DFT results

Within r2SCAN, scandium copper germanide (Sc₂CuGe₂) (No. 127) is found to have a unscreened plasma energy of free electrons of 3.67 eV, a lowest plasmon of 16.26 eV, a sunlight absorbed by an opaque piece of 49 %, a daylight through a 10 nm film of 27 %, a width of hyperbolic range of 0.00 eV and a mean interband ε2 from 800 to 2500 nm of 25. the Ba-Pd-Sn-Bi compound Ba₂Pd₄SnBi₃ (No. 115) was studied in r2SCAN+rVV10, where its unscreened plasma energy of free electrons equals 4.15 eV, its least unscreened plasma energy over polarisations equals 2.39 eV, its lowest plasmon equals 10.81 eV, its plasmonic quality −ε1/ε2 at 633 nm equals 0.76, its sunlight absorbed by an opaque piece equals 42 % and its daylight through a 10 nm film equals 56 %. Within r2SCAN, the Sc-Ir-In-Sn compound Sc₃IrIn₃Sn₂ (No. 189) is found to have a unscreened plasma energy of free electrons of 2.74 eV, a lowest plasmon of 13.64 eV, a sunlight absorbed by an opaque piece of 50 %, a daylight through a 10 nm film of 22 %, a width of hyperbolic range of 0.00 eV and a mean interband ε2 from 800 to 2500 nm of 15. the Ca-Ag-Ga compound Ca₃Ag₅Ga₆ (No. 71) was studied in r2SCAN, where its unscreened plasma energy of free electrons equals 4.42 eV, its least unscreened plasma energy over polarisations equals 3.36 eV, its lowest plasmon equals 11.89 eV, its plasmonic quality −ε1/ε2 at 633 nm equals 0.68, its sunlight absorbed by an opaque piece equals 30 % and its daylight through a 10 nm film equals 24 %. Ti₄C₂ON (No. 10) was studied in r2SCAN, where its unscreened plasma energy of free electrons equals 5.31 eV, its least unscreened plasma energy over polarisations equals 4.31 eV, its lowest plasmon equals 12.01 eV, its plasmonic quality −ε1/ε2 at 633 nm equals 0.29, its sunlight absorbed by an opaque piece equals 44 % and its daylight through a 10 nm film equals 52 %. Within r2SCAN, the La-Pd-Pt-Sn compound La₂Pd₄PtSn₃ (No. 115) is found to have a unscreened plasma energy of free electrons of 4.51 eV, a least unscreened plasma energy over polarisations of 2.51 eV, a lowest plasmon of 11.69 eV, a plasmonic quality −ε1/ε2 at 633 nm of 0.24, a sunlight absorbed by an opaque piece of 40 % and a daylight through a 10 nm film of 35 %. Within r2SCAN, thorium copper gallium silicide (Th₂Cu₄GaSi₃) (No. 115) is found to have a unscreened plasma energy of free electrons of 3.63 eV, a least unscreened plasma energy over polarisations of 2.68 eV, a lowest plasmon of 15.52 eV, a sunlight absorbed by an opaque piece of 44 %, a daylight through a 10 nm film of 20 % and a width of hyperbolic range of 0.00 eV. Within r2SCAN, platinum aluminum silicide (Pt₂AlSi) (No. 99) is found to have a unscreened plasma energy of free electrons of 5.49 eV, a least unscreened plasma energy over polarisations of 5.17 eV, a lowest plasmon of 20.92 eV, a sunlight absorbed by an opaque piece of 49 %, a daylight through a 10 nm film of 29 % and a width of hyperbolic range of 0.00 eV. titanium vanadium sulfide (TiVS₄) (No. 12) was studied in r2SCAN+rVV10, where its unscreened plasma energy of free electrons equals 1.98 eV, its least unscreened plasma energy over polarisations equals 0.65 eV, its lowest plasmon equals 7.72 eV, its sunlight absorbed by an opaque piece equals 61 %, its daylight through a 10 nm film equals 37 % and its width of hyperbolic range equals 0.03 eV. Within r2SCAN, the Ti-V-Mn compound TiVMn₂ (No. 225) is found to have a unscreened plasma energy of free electrons of 4.92 eV, a lowest plasmon of 10.04 eV, a sunlight absorbed by an opaque piece of 41 %, a daylight through a 10 nm film of 22 % and a mean interband ε2 from 800 to 2500 nm of 38. Within r2SCAN, Y₄SnAsS₂ (No. 74) is found to have a unscreened plasma energy of free electrons of 3.52 eV, a lowest plasmon of 15.98 eV, a sunlight absorbed by an opaque piece of 62 %, a daylight through a 10 nm film of 46 %, a width of hyperbolic range of 0.00 eV and a mean interband ε2 from 800 to 2500 nm of 8.0. Within r2SCAN, Pt12Ga3Sn (P4/mmm) is found to have a unscreened plasma energy of free electrons of 2.84 eV, a least unscreened plasma energy over polarisations of 2.49 eV, a lowest plasmon of 21.36 eV, a sunlight absorbed by an opaque piece of 40 %, a daylight through a 10 nm film of 10 % and a width of hyperbolic range of 0.00 eV. La₈Sb₃PTe₄ (No. 166) was studied in r2SCAN+rVV10, where its unscreened plasma energy of free electrons equals 3.21 eV, its least unscreened plasma energy over polarisations equals 3.07 eV, its lowest plasmon equals 1.27 eV, its width of clear window above plasmon equals 0.00 eV, its sunlight absorbed by an opaque piece equals 63 % and its daylight through a 10 nm film equals 53 %. Within r2SCAN, the Ba-Au-In-Sn compound BaAuInSn₂ (No. 107) is found to have a unscreened plasma energy of free electrons of 5.23 eV, a least unscreened plasma energy over polarisations of 3.63 eV, a lowest plasmon of 10.87 eV, a plasmonic quality −ε1/ε2 at 633 nm of 0.10, a sunlight absorbed by an opaque piece of 38 % and a daylight through a 10 nm film of 25 %. gold zinc silicide (Au₈Zn₂Si) (No. 71) was studied in r2SCAN, where its unscreened plasma energy of free electrons equals 6.65 eV, its least unscreened plasma energy over polarisations equals 5.85 eV, its plasmonic quality −ε1/ε2 at 633 nm equals 1.1, its sunlight absorbed by an opaque piece equals 26 %, its daylight through a 10 nm film equals 31 % and its width of hyperbolic range equals 0.00 eV. the Mg-Pd-Zn compound MgPd₉Zn₂ (No. 123) was studied in r2SCAN, where its unscreened plasma energy of free electrons equals 5.30 eV, its least unscreened plasma energy over polarisations equals 5.20 eV, its plasmonic quality −ε1/ε2 at 633 nm equals 0.42, its sunlight absorbed by an opaque piece equals 31 %, its daylight through a 10 nm film equals 24 % and its width of hyperbolic range equals 0.00 eV. Within r2SCAN, the Ni-Ga-Al compound NiGaAl (No. 62) is found to have a unscreened plasma energy of free electrons of 5.70 eV, a least unscreened plasma energy over polarisations of 5.08 eV, a lowest plasmon of 16.25 eV, a plasmonic quality −ε1/ε2 at 633 nm of 0.21, a sunlight absorbed by an opaque piece of 40 % and a daylight through a 10 nm film of 34 %. LaPdSn2 (Cmcm) was studied in r2SCAN, where its unscreened plasma energy of free electrons equals 4.12 eV, its least unscreened plasma energy over polarisations equals 3.08 eV, its lowest plasmon equals 12.46 eV, its sunlight absorbed by an opaque piece equals 46 %, its daylight through a 10 nm film equals 29 % and its width of hyperbolic range equals 0.00 eV. Within r2SCAN, Mg14AgIn (P4/mmm) is found to have a unscreened plasma energy of free electrons of 6.73 eV, a least unscreened plasma energy over polarisations of 6.61 eV, a lowest plasmon of 10.91 eV, a plasmonic quality −ε1/ε2 at 633 nm of 3.0, a sunlight absorbed by an opaque piece of 11 % and a daylight through a 10 nm film of 24 %. Within r2SCAN, Sc3RuAg2 (P4/mmm) is found to have a unscreened plasma energy of free electrons of 4.85 eV, a least unscreened plasma energy over polarisations of 4.61 eV, a lowest plasmon of 11.59 eV, a plasmonic quality −ε1/ε2 at 633 nm of 0.07, a sunlight absorbed by an opaque piece of 44 % and a daylight through a 10 nm film of 36 %. the Co-Rh-Al compound CoRh₂Al₈ (No. 71) was studied in r2SCAN, where its unscreened plasma energy of free electrons equals 3.71 eV, its least unscreened plasma energy over polarisations equals 3.20 eV, its lowest plasmon equals 17.79 eV, its sunlight absorbed by an opaque piece equals 46 %, its daylight through a 10 nm film equals 24 % and its width of hyperbolic range equals 0.00 eV. scandium nickel arsenide (ScNi₄As₂) (No. 136) was studied in r2SCAN, where its unscreened plasma energy of free electrons equals 3.00 eV, its least unscreened plasma energy over polarisations equals 2.52 eV, its lowest plasmon equals 19.28 eV, its plasmonic quality −ε1/ε2 at 633 nm equals 0.09, its sunlight absorbed by an opaque piece equals 43 % and its daylight through a 10 nm film equals 33 %. the V-W-Mo compound V₂W₃Mo₄ (No. 164) was studied in r2SCAN, where its unscreened plasma energy of free electrons equals 6.62 eV, its least unscreened plasma energy over polarisations equals 6.43 eV, its lowest plasmon equals 10.99 eV, its plasmonic quality −ε1/ε2 at 633 nm equals 0.03, its sunlight absorbed by an opaque piece equals 36 % and its daylight through a 10 nm film equals 17 %. the Y-Ru-Rh-Zn compound Y₂RuRhZn (No. 44) was studied in r2SCAN, where its unscreened plasma energy of free electrons equals 3.74 eV, its least unscreened plasma energy over polarisations equals 3.62 eV, its lowest plasmon equals 12.47 eV, its sunlight absorbed by an opaque piece equals 44 %, its daylight through a 10 nm film equals 29 % and its width of hyperbolic range equals 0.00 eV.